ZrTiSe4 (P2/m)
functional: HSE06 + spin-orbit coupling
intrinsic thermopower at 300 K: 205 μV K⁻¹
intrinsic thermopower at 600 K: 103 μV K⁻¹
intrinsic thermopower at 900 K: 68 μV K⁻¹

Ir2RhGa4 (I4/mmm)
functional: r2SCAN+SOC
N(E) within ~0.4 eV of EF: 0.394 states/eV per atom

Rb2SnBrCl3I2 (Fmm2)
functional: r²SCAN
remark: doubtful
orientationally averaged effective hole mass (harmonic average): 0.982 m_0

PbAl2ZrO6 (R3), neutral Zr-on-Al antisite (site 1 of 2), 70-atom cell
functional: HSE06
calculated largest spacing between adjacent energy levels near the Fermi level: 2.806 eV
calculated HOMO-LUMO energy gap ΔEHL: 1.443 eV
net μ_spin per cell: 1 Bohr magnetons
largest atomic spin magnetic moment: 0.181 Bohr magnetons

Sr2NiNbO6 (I4/m)
functional: r²SCAN
crystal density: 5.86 g/cm3
energy relative to the most stable decomposition products: 5 meV atom⁻¹
cohesive energy Ec: 5.86 eV atom⁻¹
D(EF): 0.10 per eV per atom

Pm7AgCl12 (R-3), Pm 3d core level, reference: fcc promethium, in space group 225
functional: r²SCAN
XPS chemical shift: 1.16 eV
initial-state shift: 1.05 eV
BE shift due to core-hole screening: 0.11 eV

NaYCoWO6 (P21)
functional: r2SCAN+U
effective electron mass in the b direction: 4.5 m_0
effective mass mn* for electrons 4° away from the a axis: 12 m_0

Ba3CrN3 (Cmcm)
functional: LDA
N(E) within ~0.4 eV of EF: 0.501 states/eV per atom

EuB5O7F3 (Cmc21)
functional: r²SCAN
calculated smallest direct gap: 1.65 eV

La4GeBiTe2 (P2/m), Bi-site Sb, site fraction 1/4
functional: r²SCAN
N(E) within ~0.4 eV of EF: 0.334 states/eV per atom

CaMn6SiO12 (I41/acd)
functional: HSE06
max abs(m) in Mn atomic spheres: 3.40 Bohr magnetons

Rh4Zn3Sn (R-3m)
functional: r²SCAN
remark: metallic, and in good metals electrons carry most of the heat
Pugh's ratio B/G: 2.32
vl: 5.32 km s⁻¹
vt: 2.78 km s⁻¹
mean acoustic wave velocity: 3.11 km s⁻¹
Debye temperature TD: 384 K
κ_min: 1.0 W/(m K)

Rb2PtSb2 (Cmcm)
functional: r2SCAN+rVV10
heat of formation: -0.56 eV atom⁻¹

tetragonal InTe (I4/mcm)
functional: r2SCAN + spin-orbit coupling
remark: The undoped crystal's own electrons and holes change the coefficient by 10 μV/K or more up to 10¹⁹ per cm³ at 300 K, up to 10²⁰ at 600 K and up to 10²⁰ at 900 K, and the second set's often at heavier doping and lower temperature too. Those values, of which some even have their sign reversed, hang on the overlap, and on giving electrons and holes the same relaxation time. r2SCAN can close a real gap. HSE06 gives these bands a gap of 0.15 eV
a-axis Seebeck coefficient αa (undoped, T = 300 K): -9 μV K⁻¹
a-axis Seebeck coefficient αa (undoped, T = 600 K): -19 μV K⁻¹
a-axis Seebeck coefficient αa (undoped, T = 900 K): -23 μV K⁻¹
thermoelectric power of the undoped crystal parallel to the c axis at 300 K: -163 μV K⁻¹
thermoelectric power of the undoped crystal parallel to the c axis at 600 K: -189 μV K⁻¹
thermoelectric power of the undoped crystal parallel to the c axis at 900 K: -199 μV K⁻¹

ZnSnSbP (Cc)
functional: r2SCAN + spin-orbit coupling
remark: The undoped crystal's own electrons and holes change the coefficient by 10 μV/K or more up to 10¹⁸ per cm³ at 600 K and up to 10¹⁹ at 900 K, and the second set's often at heavier doping and lower temperature too. Those values hang on the gap, and on giving electrons and holes the same relaxation time. r2SCAN usually makes a gap too narrow. HSE06 gives these bands a gap of 0.91 eV
Seebeck coefficient along the most conductive principal axis at 300 K without doping: -54 μV K⁻¹
Seebeck coefficient along the most conductive principal axis at 600 K without doping: -38 μV K⁻¹
Seebeck coefficient along the most conductive principal axis at 900 K without doping: -37 μV K⁻¹
undoped Seebeck coefficient along the second-best conducting direction at 300 K: -641 μV K⁻¹
undoped Seebeck coefficient along the second-best conducting direction at 600 K: -346 μV K⁻¹
undoped Seebeck coefficient along the second-best conducting direction at 900 K: -237 μV K⁻¹

Ni4Cu5 (I4/mmm)
functional: r²SCAN
V/N: 11.0 Å³/atom

Ti5Ir6Al (Immm)
functional: r²SCAN
heat of formation: -1.00 eV atom⁻¹

CdCl2-type NiI2 (R-3m)
functional: PBE+U
remark: in its own antiferromagnetic order
net magnetization: 0.00 μ_B/atom

Rb3Bi2SbTe6 (C2/m)
functional: r2SCAN+rVV10
splitting of the top two valence bands: 0.19 eV

Ti2Pt9Sn (P4/mmm)
functional: r²SCAN
density of states at the Fermi level: 0.27 per eV per atom

NaTmS2 (R-3m), at 600 K
functional: r²SCAN
median phonon group velocity (heat-carrying modes, minimum-κ direction): 1.9 km s⁻¹
median phonon lifetime (heat-carrying modes, minimum-κ direction): 13 ps

In5N3P2 (R3m), (11-20) surface, 3.7 Å film
functional: HSE06
E_vac − E_CBM: 3.66 eV

Ce5Cm3N8 (R-3m)
functional: r²SCAN
heat of formation: -1.65 eV atom⁻¹

Ca2Al2Hf2O9 (Pbcn), Al antisite on the Hf site
functional: r2SCAN with HSE06 band edges
zero-phonon line (ZPL) for electron capture at q = 0: 5.10 eV
structural relaxation energy after a defect of charge 0 captures an electron: 1.27 eV
average phonon energy for electron capture in charge state 0: 69 meV
S (Huang–Rhys, lower bound) for e⁻ capture at q = 0: 18.6
classical barrier for nonradiative electron capture in the 0 charge state: 2.87 eV
emission peak energy for radiative electron capture in charge state 0: 3.83 eV